Simulation summary

Compound, Space group, System, Functional, Remark, Result
tetragonal CuGa3As2Te2, P-4m2, -, PET-MAD-S 1.6 (machine-learned potential), -, "lowest zone-centre optic mode frequency (negative when imaginary) 54.78 1/cm; κ_l,avg (300 K) 12.86 W/(m·K); κ_L perpendicular to c at 300 K 14.52 W/(m·K); c-axis lattice thermal conductivity at 300 K 9.544 W/(m·K); mean κ_lat of the monoisotopic crystal at T = 300 K 13.21 W/(m·K)"
tetragonal Fe6ZnGe, P4/mmm, -0.8% biaxial strain parallel to (001), PBEsol, -, lowest zone-centre optic mode frequency (negative when imaginary) 154.2 1/cm
Lu3SeP2, Immm, -, PBEsol, -, lowest zone-centre optic mode frequency (negative when imaginary) 78.89 1/cm
cubic PdZn2, Fm-3m, at the lattice parameters of PdAl2, MACE-MPA-0 (machine-learned potential), -, lowest zone-centre optic mode frequency (negative when imaginary) 143.9 1/cm
cubic CaMgPt4, F-43m, -, SevenNet-0 (machine-learned potential), -, lowest zone-centre optic mode frequency (negative when imaginary) 38.24 1/cm
hexagonal CrP2, P6_3/mmc, -, SOGGA11, -, lowest zone-centre optic mode frequency (negative when imaginary) 108.0 1/cm
2H-VTe2, -, -, BEEF-vdW, -, lowest zone-centre optic mode frequency (negative when imaginary) 14.14 1/cm
trigonal Ba2SrO3, P-3m1, -, PET-MAD-S 1.6+D3(BJ) (machine-learned potential), -, "lowest zone-centre optic mode frequency (negative when imaginary) 59.14 1/cm; κ_l,avg (300 K) 3.445 W/(m·K); κ_L perpendicular to c at 300 K 3.509 W/(m·K); c-axis lattice thermal conductivity at 300 K 3.316 W/(m·K); mean κ_lat of the monoisotopic crystal at T = 300 K 3.452 W/(m·K)"
tetragonal Lu2Zr2Ag, I4/mmm, -, SevenNet-0 (machine-learned potential), doubtful: it relaxed to a cell whose proportions differ from the given one's by over 8%, lowest zone-centre optic mode frequency (negative when imaginary) 49.45 1/cm
orthorhombic Sr2CdBi2, Cmc2_1, -, r2SCAN, -, lowest zone-centre optic mode frequency (negative when imaginary) 41.64 1/cm
rhombohedral Y4PdZn2Al, R-3m, -, PET-OMat-S (machine-learned potential), -, lowest zone-centre optic mode frequency (negative when imaginary) 58.87 1/cm
cubic Sc4PSe3, Pm-3m, +2% biaxial strain parallel to (111), PBEsol, -, lowest zone-centre optic mode frequency (negative when imaginary) 72.23 1/cm
ScRh2In, Fm-3m, -, PBEsol, -, lowest zone-centre optic mode frequency (negative when imaginary) 166.2 1/cm
rhombohedral CdCN2, R-3m, [0001]–[11-20] shear strain: +1.5%, PBEsol, -, lowest zone-centre optic mode frequency (negative when imaginary) 187.7 1/cm
tetragonal Ca4AsSbO, I4mm, +0.8% biaxial strain parallel to (100), PBEsol, -, lowest zone-centre optic mode frequency (negative when imaginary) 86.26 1/cm
NbIr2Al, Fm-3m, -, PET-MAD-S 1.6 (machine-learned potential), -, lowest zone-centre optic mode frequency (negative when imaginary) -66.07 1/cm
rhombohedral ordered Mg0.2Zn0.8Se0.6Te0.4, R3m, +2% biaxial strain parallel to (0001), PBEsol, -, lowest zone-centre optic mode frequency (negative when imaginary) 26.89 1/cm
trigonal CdBe7S5Se3, P3m1, -, PBEsol, -, lowest zone-centre optic mode frequency (negative when imaginary) 38.07 1/cm; mean clamped-ion dielectric constant 5.867; static refractive index n(0) averaged over directions 2.422; birefringence Δn (n_e − n_o) 0.059
AlBN2, P3m1, -, PBEsol, -, lowest zone-centre optic mode frequency (negative when imaginary) 301.7 1/cm; mean clamped-ion dielectric constant 4.936; static refractive index n(0) averaged over directions 2.222; birefringence Δn (n_e − n_o) 0.003
orthorhombic ordered Cs0.5Rb0.5Li2As0.5P0.5, Pmm2, -, PET-MAD-S 1.6+D3(BJ) (machine-learned potential), -, lowest zone-centre optic mode frequency (negative when imaginary) 53.09 1/cm
RhCuAl2, P4/mmm, -, MACE-MPA-0 (machine-learned potential), -, lowest zone-centre optic mode frequency (negative when imaginary) 83.30 1/cm
chalcopyrite CuGaTe2, -, uniaxially strained by -3% along [110], r2SCAN, -, lowest zone-centre optic mode frequency (negative when imaginary) 58.90 1/cm
tetragonal SrZn4, I4/mmm, -, SevenNet-l3i5 (machine-learned potential), -, lowest zone-centre optic mode frequency (negative when imaginary) 68.25 1/cm
trigonal K4SeSO6, P3m1, -3% biaxial strain parallel to (0001), PBEsol, -, lowest zone-centre optic mode frequency (negative when imaginary) -70.32 1/cm; mean clamped-ion dielectric constant 2.632; static refractive index n(0) averaged over directions 1.622; birefringence Δn (n_e − n_o) -0.042
tetragonal ordered Mg0.25Cd0.5Hg0.25S, I-42m, -1% biaxial strain parallel to (001), PBEsol, -, lowest zone-centre optic mode frequency (negative when imaginary) 41.03 1/cm
rhombohedral LaAlPAs, R3m, at the lattice parameters of TlAlPAs, MACE-MPA-0+D3(BJ) (machine-learned potential), -, lowest zone-centre optic mode frequency (negative when imaginary) -59.78 1/cm
trigonal ordered MoS0.75Se0.75Te0.5, P3m1, -, rVV10, -, lowest zone-centre optic mode frequency (negative when imaginary) 15.65 1/cm
cubic YGaF6, Fm-3m, -, r2SCAN, -, lowest zone-centre optic mode frequency (negative when imaginary) -30.45 1/cm; mean clamped-ion dielectric constant 1.965; static refractive index n(0) averaged over directions 1.402; birefringence Δn (n_e − n_o) 0.000
tetragonal TaPd2Ni, P4/mmm, -2.4% biaxial strain parallel to (001), EAM (force field), doubtful: it relaxed to a cell whose proportions differ from the given one's by over 8%, lowest zone-centre optic mode frequency (negative when imaginary) 86.92 1/cm
monoclinic Sc2Te2Se, Cc, -, PET-OMat-S (machine-learned potential), -, lowest zone-centre optic mode frequency (negative when imaginary) 52.99 1/cm
monoclinic CsPdBr3, C2/m, +1.5% biaxial strain parallel to (100), r2SCAN, -, lowest zone-centre optic mode frequency (negative when imaginary) 23.24 1/cm; mean clamped-ion dielectric constant 3.468; static refractive index n(0) averaged over directions 1.862
tetragonal SrPtPdGa2, I-4m2, -, PBEsol, -, lowest zone-centre optic mode frequency (negative when imaginary) 93.45 1/cm